Computed values

[r2SCAN] Mn3Ni in No. 225: net magnetic moment = 1.17 μB per atom